DFT results

r2SCAN+rVV10 run on monoclinic indium hafnium tin oxide (In₁₁HfSn₄O₂₄) in C2, wavelength: 633, thickness: 10 finished: smallest principal plasma frequency ħω_p = 0.81 eV, plasma frequency anisotropy ω_p,mid/ω_p,max along the principal axes = 0.54, spectral width of the transparent region above the lowest plasmon frequency = 0.63 eV, reflectance R at λ = 633 nm = 15 %, localized surface plasmon resonance quality factor −ε_1/ε_2 at 633 nm = 0.00, lightness in CIE L*a*b* colour space = 41